Computed values

Mg₃ScO₃N [P4/nmm] by a fit to the RPA's screening (on r2SCAN's bands) -> inverse range of the screening 1.40 Å⁻¹
Li₃Sn₂Cl₇ (lithium tin chloride) [P1] by hybrid DFT (HSE06) -> calculated band gap 4.3 eV